Computed values

Calculations on Rb2LiCo3F12 in C2/m with PBE+U (remark: another spin order may be lower) yield a total spin moment of 4.00 μB/formula unit.

With WC, we obtain for UAgSi in P63/mmc (remark: another spin order may be lower) a total spin moment of 2.30 μB/formula unit.

With optB86b-vdW, we obtain for TiGeTe in #129 a total spin moment of 0.00 μB/formula unit.

With rev-vdW-DF2, we obtain for zirconium tin fluoride (ZrSn2F8) in #5 a total spin moment of 0.00 μB/formula unit.

Calculations on SnGe3O8 in #65 with r2SCAN meta-GGA yield a total spin moment of 0.00 μB/formula unit.

Calculations on the Ca-Ir-Al compound CaIrAl in #62 with DFT (PBE) yield a total spin moment of 0.00 μB/formula unit.

Calculations on CoRh in Pnma with OFR2 (remark: another spin order may be lower) yield a total spin moment of 2.43 μB/formula unit.

With r2SCAN+rVV10, we obtain for NbVCl6 in P-31m (remark: the magnetic order is undecided) a total spin moment of 0.00 μB/formula unit.

With r2SCAN+U, we obtain for MnInTeO6 in Pc (remark: the magnetic order is undecided) a total spin moment of 0.00 μB/formula unit.

Calculations on strontium nickel vanadium oxide (Sr3NiV2O9) in #164 with PBE+U (remark: another spin order may be lower) yield a total spin moment of 2.00 μB/formula unit.

With r2SCAN meta-GGA, we obtain for niobium manganese germanide (NbMnGe) in #189 a total spin moment of 0.00 μB/formula unit.

Calculations on the Cr-Fe-Co compound CrFe2Co in #119 with DFT (PBEsol) (remark: doubtful; another spin order may be lower) yield a total spin moment of 1.08 μB/formula unit.